Computed values

r²SCAN+U+rVV10 predicts that Rb₂MnBr₄ (#139) has a hull distance of 10 meV atom⁻¹ and a calculated density of 3.82 g/cm³. DFT-r2SCAN gives YPt₂Si₂ (#129) a shear modulus of elasticity of 41 GPa and a Young's modulus E of 113 GPa. r²SCAN+rVV10 gives Ca(SCN)₂·4H₂O (#154) (remark: without LO-TO splitting) a maximum zone-center phonon frequency (no LO-TO splitting) of 3619 cm^-1. DFT-r2SCAN gives V3Al2N (P4132) a mean atomic volume of 11.9 Å^3/atom.